First-principles data

Task: estimate the r2SCAN with HSE06 band edges result for a film of K on AlGaAs$_{2}$(001) (remark: this method failed a lab check: a barrier's change between two contacts on one III–V crystal; this method failed a lab check: a barrier's change between two nitrides or other such compounds on Si or Ge).
Answer: electron barrier 1.30 eV and hole barrier 0.43 eV

Task: estimate the r²SCAN result for MgMnGa$_{2}$ (P4/mmm, No. 123).
Answer: field gradient Vzz (Mg) 0.03 ×10²¹ V/m², field gradient Vzz (Mn) 3.90 ×10²¹ V/m², field gradient's asymmetry (Mn) 0.00, quadrupole coupling size (Mn) 31.1 MHz, highest NQR line (Mn) 9.34 MHz and field gradient Vzz (Ga) -4.64 ×10²¹ V/m²

Q: What does HSE give for YScCu$_{2}$Sn$_{2}$ (P3m1, No. 156)?
A: The calculated band gap with spin-orbit coupling is 0.00 eV.

Q: What does r²SCAN give for Ta$_{2}$Zn$_{3}$Al$_{14}$Ge (P4/nmm, No. 129)?
A: The shear modulus is 45 GPa and the Young's modulus is 119 GPa.

Q: What does r2SCAN+rVV10 give for a Cm InGa$_{3}$N$_{4}$(010) [wurtzite (11-20)]/F$\bar{4}$3m GaP(100) junction?
A: The work of separation is 1.77 J/m², the shortest distance across is 1.94 Å and the interface dipole is 0.168 eV.

Task: estimate the r²SCAN result for Mg$_{2}$CrH$_{6}$ (Fm$\bar{3}$m, No. 225).
Answer: absorption of a small sphere in water (400 to 700 nm) 1.9 μm²/μm³ and absorption of a small sphere in water (700 to 1350 nm) 32 μm²/μm³

Task: estimate the r²SCAN result for Mg$_{2}$AuGe (P4/mmm, No. 123).
Answer: colour CIELAB (L*) 95, colour CIELAB (a*) -1, colour CIELAB (b*) 9 and colour CIELAB (C*) 9

Task: estimate the HSE result for Sr2MgP2 (Ibam).
Answer: electronic permittivity 6.76, refractive index 2.60, birefringence 0.103, reflectance below the gap 0.197 and electronic polarisability 20.7 Å³ per formula unit

Q: What does r2SCAN+rVV10 give for LiAuS (Fddd, No. 70)?
A: The bulk modulus is 46 GPa.

Q: What does GGA-PBEsol give for Co$_{4}$Al$_{3}$Si (R3, No. 146)?
A: The volume is 11.4 Å³/atom.

Task: estimate the HSE result for the (11-20) surface of HgZn4SeTe4 (R3m) (4.3 Å film).
Answer: calculated smallest direct gap 2.881 eV

Task: estimate the r²SCAN result for Zr$_{6}$Sb$_{2}$N (Amm2, No. 38).
Answer: formation energy -0.71 eV/atom

Task: estimate the r2SCAN+rVV10 result for Cu$_{2}$Hg$_{2}$SnO$_{5}$ (P1, No. 1).
Answer: density 9.07 g/cm³, energy above competing phases 64 meV/atom, cohesive energy 3.68 eV/atom and states at Fermi level 0.07 per eV per atom

Q: What does r²SCAN give for LiGdCu$_{2}$P$_{2}$ (P$\bar{3}$m1, No. 164)?
A: The unscreened plasma energy of free electrons is 1.75 eV, the least unscreened plasma energy over polarisations is 1.66 eV, the lowest plasmon is 16.45 eV, the sunlight absorbed by an opaque piece is 56 %, the daylight through a 10 nm film is 28 % and the width of hyperbolic range is 0.00 eV.

Q: What does G0W0@r2SCAN (with r2SCAN's spin-orbit coupling added) give for AgAlTe2 (I-42d)?
A: The calculated excess of the least direct gap over the band gap by G0W0 with spin-orbit coupling is 0.00 eV.

Task: estimate the HSE result for BiGeSbO$_{5}$ (Cc, No. 9).
Answer: calculated least direct gap 4.02 eV